Computed values

Formula & Space group & System & Functional & Remark & Result \\
\hline
La$_9$Cr$_2$Ti$_4$N$_{18}$ & C2/m, No. 12 & double counting: fixed, bands: r2scan, kelvin: 600 & r2SCAN+DMFT at 600 K with a fixed double counting & - & magnetic ions' share of the states at the poorer edge of the gap by DMFT, taken as 0 if there is no gap or a wide band sets it 0.00 % \\
NpBeP & P6$_3$/mmc, No. 194 & - & DFT (r2SCAN) & - & states at the Fermi level per eV per atom of its element (Np 6d) 0.27; states at the Fermi level per eV per atom of its element (Np 5f) 0.51; states at the Fermi level per eV per atom of its element (P 3p) 0.079 \\
wurtzite GaN & - & vacancy-Si pair (Vac$_{N}$–Si$_{Ga}$) & hybrid DFT (HSE06) & Si_Ga–v_N(+4) may not be converged & binding energy (positive if they attract) (Fermi level at the valence band's top) -1.47 eV \\
SiPN$_3$ & Cc, No. 9 & - & DFT (r2SCAN) & - & formation energy -0.81 eV per atom \\
K2NiF4-type Ba$_2$ZrO$_4$ & - & - & derived from AMSET without the carriers' screening of phonons (r2SCAN's bands fitted to HSE06's, with spin-orbit coupling), and from the phonons' Boltzmann equation (r2SCAN) & - & peak figure of merit with electrons at 900 K for the lattice scaled from 300 K 0.23 \\
Ca7La2Y2O9 & I4/mmm & - & DFT (r2SCAN) & - & formation energy -2.85 eV per atom \\
CsVO$_2$(SeO$_3$) & P2$_1$, No. 4 & (001) surface, outermost layer O, subsurface Se and Cs, from the bulk band edges & hybrid DFT (HSE06) & - & surface ionization energy 7.07 eV \\
PbZr$_3$O$_7$ & P2$_1$/m, No. 11 & - & DFT (r2SCAN) & - & electron effective mass 1.30 electron masses \\
FeV & Pm-3m, No. 221 & -1% biaxial strain parallel to (001) & DFT (r2SCAN) & doubtful; without LO-TO splitting & highest zone-center phonon 204 cm⁻¹ \\
NiSeO$_4$·H$_2$O & C2/c, No. 15 & - & r2SCAN+U & - & mean Bader charge (Ni) 1.43 e; mean Bader charge (H) 0.65 e; mean Bader charge (Se) 3.00 e; mean Bader charge (O) -1.15 e \\
C$_{10}$H$_{10}$O$_2$S$_2$ & C2/c, No. 15 & biaxially strained by +1.5% in the (010) plane, cell otherwise fixed & rVV10 & doubtful & hole mass (harmonic mean over directions) 3.544 m_e \\
Li2EuGeS4 & I-42m & - & DFT (r2SCAN) & the magnetic order is undecided & magnetic moment 0.00 μB per atom \\
MgB$_2$C$_2$ & Cmce, No. 64 & mobile holes (h⁺) & HSE06 with spin–orbit coupling & - & Seebeck coefficient at 900 K (doping 1e+18 per cm³) 755 μV/K; Seebeck coefficient at 900 K (doping 1e+19 per cm³) 557 μV/K; Seebeck coefficient at 900 K (doping 1e+20 per cm³) 359 μV/K; Seebeck coefficient at 900 K (doping 1e+21 per cm³) 166 μV/K \\
Ta$_3$W$_2$Mo$_4$ & P-3m1, No. 164 & - & DFT (r2SCAN) & - & shear modulus 112 GPa; Young's modulus 295 GPa; Poisson ratio 0.31; density 14.6 g/cm³; hydrostatic bulk modulus 263 GPa; universal anisotropy index 0.26 \\
YZrIr & P-62m & - & DFT (r2SCAN) & - & states at the Fermi level 0.91 per eV per atom \\
Ca$_3$Pd$_4$Sb$_2$ & C2/m, No. 12 & - & DFT (r2SCAN) & - & plasma frequency 3.02 eV; rms Fermi velocity 6.12 ×10⁵ m/s; resistivity times mean free path 35.6 ×10⁻¹⁶ Ω m²; lowest plasma frequency 0.64 eV; highest plasma frequency 4.60 eV; resistivity times mean free path along best axis 16.5 ×10⁻¹⁶ Ω m² \\